## C$_7$H$_6$S$_4$ [P2$_1$/c]
r2SCAN+rVV10 results
⟨q$_{Bader}$⟩(C): -0.20 e
⟨q$_{Bader}$⟩(H): 0.04 e
⟨q$_{Bader}$⟩(S): 0.30 e

## Pu$_3$PaK$_3$Se$_8$ [R-3m]
r2SCAN+rVV10 shifted to the HSE06 gap results
refractive index at 589 nm (E ⊥ c): 2.76
refractive index n$_c$ at 589 nm: 2.16

## SrPuV2O8 [I-4m2]
r2SCAN results
μ$_{0M}$: 0.27 T

## SnPtSe [Pca2$_1$]
r2SCAN results
effective mass of electrons: 0.18 m₀